HoCsS2 (R-3m) / DFT (PBEsol) (remark: not the ground state) / cell volume V (hexagonal axes): 333.4 Å³ / number of atoms in the cell: 12 / volume per atom: 27.78 Å³
Sr4Fe5P5 (Cmcm) / DFT (PBE) / conventional cell volume (Z = 4): 1094 Å³
In4AlP2As3 (R3m) / DFT-LDA / unit-cell volume (hexagonal axes): 765.9 Å³ / number of formula units Z: 3
BaPbZrNbO6 (P4mm) / DFT (PBE) / unit cell volume: 144.0 Å³ / number of atoms in the cell: 10 / volume per atom: 14.40 Å³
Al3PAs2 (Immm) / GFN1-xTB (tight binding) / unit-cell volume (12 atoms): 199.9 Å³
HfInS (P4/nmm) / rev-vdW-DF2 / conventional cell volume (Z = 2): 120.1 Å³
Sc2CoCuSn2 (P3m1) / r2SCAN meta-GGA / unit cell volume: 113.2 Å³ / number of atoms in the cell: 6
Pd7Zn (Fm-3m) / MS0 / cell volume V: 459.4 Å³ / number of formula units Z: 4
YTaSe2S4 (Pm) / r2SCAN+D3(BJ) / cell volume V (Z = 1): 174.4 Å³ / volume per atom: 21.80 Å³
L12 YPt3 (Pm-3m) / PET-OMAD-S (machine-learned potential) / volume of the conventional unit cell (Z = 1): 66.93 Å³
ilmenite MgSnO3 / rigid-ion Morse (force field) / conventional cell volume (hexagonal axes, Z = 6): 343.6 Å³
RbLiMoO4 (P31c) / HSE06 hybrid DFT / unit cell volume (Z = 2): 258.4 Å³ / volume per atom: 18.46 Å³
RuBe3 (P63/mmc) / r2SCAN meta-GGA / unit cell volume: 74.08 Å³ / number of formula units Z: 2 / volume per atom: 9.260 Å³
bcc Fe (Im-3m) / EAM (force field) / cell volume: 23.28 Å³ / number of atoms in the cell: 2 / volume per atom: 11.64 Å³
DyBi2O4Cl (P4/mmm) / r2SCAN+rVV10 / cell volume V (8 atoms): 131.5 Å³
Pb4H6Cl10Si4 (P-1) / HSE06+D3(BJ) / cell volume V (Z = 1): 593.5 Å³
Au2CuClBr2 (P3m1) / DFT (PBE) / cell volume V: 131.1 Å³ / number of atoms in the cell: 6
LaNiSi (I4_1md) / DFT (PBEsol) / unit-cell volume (12 atoms): 236.7 Å³
γ-Na2UF6 / r2SCAN-L / conventional cell volume: 246.5 Å³ / number of atoms in the cell: 18
LaCo (R-3m) / optB88-vdW / unit cell volume (hexagonal axes): 294.1 Å³ / number of formula units Z: 6
CsI2Cl (R-3m) / r2SCAN+D3(BJ)-ATM / volume of the unit cell (hexagonal axes, Z = 3): 521.1 Å³
WMoS6 (P3m1) / DFT (PBEsol) / unit-cell volume (24 atoms): 618.6 Å³
GeC (P3m1) / MACE-MPA-0 (machine-learned potential) / volume of the unit cell: 123.8 Å³ / number of formula units Z: 5
Fe3Co10Pt (P3m1) / DFT (PBEsol) / volume of the unit cell: 154.4 Å³ / number of atoms in the cell: 14